Compound & Symmetry & Functional & Result \\
\hline
Cl6MoNaTl & P-31c & r2SCAN+U+rVV10 & cell volume 523.1 Å³; number of formula units Z 2 \\
Ga4PbS7 & Pc & DFT-r2SCAN & cell volume 565.0 Å³; number of atoms in the cell 24 \\
AsSc8Se3Te4 & R-3m & DFT-r2SCAN & cell volume (hexagonal axes) 1099 Å³; number of formula units Z 3 \\
B2GdRu2 & Fddd & DFT-PBEsol & cell volume 565.6 Å³; number of atoms in the cell 40 \\
2H-S2Sn & - & r2SCAN+D3(BJ) & cell volume (3 atoms) 68.92 Å³ \\
Hg2SeTe & I-42d & DFT-HSE06 & cell volume 517.0 Å³; number of formula units Z 4 \\
Ag3Ga2InS5Se & P1 & DFT-PBEsol & cell volume (24 atoms) 537.7 Å³ \\
AsRhSe & P213 & DFT-HSE06 & cell volume (Z = 4) 208.6 Å³; volume per atom 17.39 Å³ \\